* MgMnO3 (space group R-3), at 300 K: r2SCAN+U phonon thermal conductivity along the a axis 24 W/(m K), κ$_{ph}$ ∥ b 24 W/(m K), c-axis lattice thermal conductivity 18 W/(m K)
* BaAl(BO$_{3}$)F$_{2}$ (space group P$\bar{6}$2c), 600 K: r2SCAN lattice component of thermal conductivity (κ$_{l}$) 1.7 W/(m K), k$_{L}$ (no isotope scattering) 1.7 W/(m K), polycrystalline lattice thermal conductivity (100 nm grain size) 1.5 W/(m K), lattice contribution to the thermal diffusivity 0.56 mm²/s, C$_{V}$ per unit volume 3.00 MJ/(m³ K), mode-heat-capacity-weighted average anharmonic linewidth as a percentage of frequency 5.5
* MnGe$_{2}$Se$_{4}$ (space group R$\bar{3}$m), 300 K: r2SCAN+rVV10 (remark: metallic, and in good metals electrons carry most of the heat; the lattice part leaves out scattering by electrons, so may be too high) phonon thermal conductivity along the a axis 5.5 W/(m K), κ$_{ph}$ ∥ b 5.5 W/(m K), c-axis lattice thermal conductivity 0.81 W/(m K)
* CaNb$_{4}$O$_{11}$ (space group P6$_{3}$22), 300 K: r2SCAN lattice component of thermal conductivity (κ$_{l}$) 1.9 W/(m K), k$_{L}$ (no isotope scattering) 1.9 W/(m K), polycrystalline lattice thermal conductivity (100 nm grain size) 1.8 W/(m K), lattice contribution to the thermal diffusivity 0.78 mm²/s, C$_{V}$ per unit volume 2.43 MJ/(m³ K), mode-heat-capacity-weighted average anharmonic linewidth as a percentage of frequency 6.0
* MgTa$_{2}$O$_{6}$ (space group Pmn2$_{1}$), 300 K: r2SCAN lattice component of thermal conductivity (κ$_{l}$) 5.3 W/(m K), k$_{L}$ (no isotope scattering) 5.3 W/(m K), polycrystalline lattice thermal conductivity (100 nm grain size) 4.2 W/(m K), lattice contribution to the thermal diffusivity 2.0 mm²/s, C$_{V}$ per unit volume 2.65 MJ/(m³ K), mode-heat-capacity-weighted average anharmonic linewidth as a percentage of frequency 3.0
* Mg$_{14}$CoVO$_{16}$ (space group Pmmm), 300 K: r2SCAN+U phonon thermal conductivity along the a axis 36 W/(m K), κ$_{ph}$ ∥ b 32 W/(m K), c-axis lattice thermal conductivity 31 W/(m K)
* BaY$_{2}$O$_{4}$ (space group Pnma), 600 K: r2SCAN phonon thermal conductivity along the a axis 2.1 W/(m K), κ$_{ph}$ ∥ b 4.3 W/(m K), c-axis lattice thermal conductivity 1.8 W/(m K)
* Sn$_{5}$Se$_{4}$ (space group P2$_{1}$/c), 300 K: r2SCAN+rVV10 lattice component of thermal conductivity (κ$_{l}$) 0.55 W/(m K), k$_{L}$ (no isotope scattering) 0.55 W/(m K), polycrystalline lattice thermal conductivity (100 nm grain size) 0.48 W/(m K), lattice contribution to the thermal diffusivity 0.39 mm²/s, C$_{V}$ per unit volume 1.40 MJ/(m³ K), mode-heat-capacity-weighted average anharmonic linewidth as a percentage of frequency 5.0
* SrGeRuO$_{5}$ (space group C2/c), 300 K: r2SCAN lattice component of thermal conductivity (κ$_{l}$) 5.5 W/(m K), k$_{L}$ (no isotope scattering) 5.5 W/(m K), polycrystalline lattice thermal conductivity (100 nm grain size) 3.8 W/(m K), lattice contribution to the thermal diffusivity 2.2 mm²/s, C$_{V}$ per unit volume 2.44 MJ/(m³ K), mode-heat-capacity-weighted average anharmonic linewidth as a percentage of frequency 1.9
* Ba$_{6}$Mg$_{11}$F$_{34}$ (space group P$\bar{1}$), 600 K: r2SCAN phonon thermal conductivity along the a axis 1.3 W/(m K), κ$_{ph}$ ∥ b 1.4 W/(m K), c-axis lattice thermal conductivity 1.4 W/(m K)
* PdIn$_{6}$Ga$_{2}$O$_{8}$ (space group Fm$\bar{3}$m), 300 K: r2SCAN lattice component of thermal conductivity (κ$_{l}$) 12 W/(m K), k$_{L}$ (no isotope scattering) 12 W/(m K), polycrystalline lattice thermal conductivity (100 nm grain size) 5.4 W/(m K), lattice contribution to the thermal diffusivity 5.1 mm²/s, C$_{V}$ per unit volume 2.35 MJ/(m³ K), mode-heat-capacity-weighted average anharmonic linewidth as a percentage of frequency 2.1
* SrMgO$_{2}$ (space group Pnma), 600 K: r2SCAN lattice component of thermal conductivity (κ$_{l}$) 3.6 W/(m K), k$_{L}$ (no isotope scattering) 3.6 W/(m K), polycrystalline lattice thermal conductivity (100 nm grain size) 3.2 W/(m K), lattice contribution to the thermal diffusivity 1.3 mm²/s, C$_{V}$ per unit volume 2.83 MJ/(m³ K), mode-heat-capacity-weighted average anharmonic linewidth as a percentage of frequency 4.1
* NaBaP (space group P$\bar{6}$2m), 300 K: r2SCAN+rVV10 lattice component of thermal conductivity (κ$_{l}$) 2.3 W/(m K), k$_{L}$ (no isotope scattering) 2.3 W/(m K), polycrystalline lattice thermal conductivity (100 nm grain size) 1.6 W/(m K), lattice contribution to the thermal diffusivity 1.6 mm²/s, C$_{V}$ per unit volume 1.41 MJ/(m³ K), mode-heat-capacity-weighted average anharmonic linewidth as a percentage of frequency 2.3
* In$_{2}$TeSe$_{4}$ (space group I4/m), 300 K: r2SCAN+rVV10 phonon thermal conductivity along the a axis 2.9 W/(m K), κ$_{ph}$ ∥ b 2.9 W/(m K), c-axis lattice thermal conductivity 4.0 W/(m K)
* Pr$_{2}$O$_{2}$S (space group P$\bar{3}$m1), 300 K: r2SCAN phonon thermal conductivity along the a axis 16 W/(m K), κ$_{ph}$ ∥ b 16 W/(m K), c-axis lattice thermal conductivity 11 W/(m K)
* CoNbO$_{4}$ (space group C2/m), 600 K: r2SCAN+U phonon thermal conductivity along the a axis 11 W/(m K), κ$_{ph}$ ∥ b 15 W/(m K), c-axis lattice thermal conductivity 11 W/(m K)